compound, space group, case, theory, incompressibility [GPa], experimental value
TiNbVSn, "F-43m, #216", -, r²SCAN, 135, -
NdCoGe2, "Cmcm, #63", -, r²SCAN, 99, -
Ca2PbCl6, "P-31m, #162", -, PBEsol+D3(BJ), 24, -
Ba2Zn2Sn, "C2/c, #15", -, PBEsol, 33, -
spinel zinc gallate, "Fd-3m, #227", -, PBE+D3, 177, bulk modulus = 233 GPa (spinel)
MgCrN2, "R-3m, #166", -, r²SCAN, 210, -
Y2MoRu3, R-3m, -, r²SCAN, 165, -
TaNbSi2As2, "P4mm, #99", -, PBEsol, 170, -
Ta3Zn2N, "P4_132, #213", -, PBEsol, 225, -
TiNb3, "P4/mmm, #123", -, SG4, 165, -
Nd2CdTe4, "Fd-3m, #227", -, r²SCAN+rVV10, 44, -
Dy12Mn5C15, "P-62m, #189", -, r²SCAN, 118, -
ScNbNi2Sn2, R3m, -, r²SCAN+rVV10, 133, -
TiTa5W2, "I4/mmm, #139", -, r²SCAN, 208, -
MgVB4, "P6/mmm, #191", -, r²SCAN, 194, -
Ag3Zn2Ga6, R-3m, -, r²SCAN, 77, -
TaAu6Sb, "P4/mmm, #123", lattice parameters set to TaPd6Sb values, r²SCAN, 314, -
Ta6NbPt, "Amm2, #38", -, r²SCAN, 212, -
Dy3Pd2Ga9, "Immm, #71", -, r²SCAN, 98, -
Mg3Y4Bi, "R-3m, #166", -, PBEsol, 49, -
chalcopyrite GaAlAs2, -, -, r²SCAN+rVV10, 76, -
Ac2Sn2O7, "Fd-3m, #227", -, r²SCAN, 163, -
CaCu5-type YCu5, -, -, r²SCAN, 124, -
Ca5AuZn2, I4/mcm, -, r²SCAN, 34, -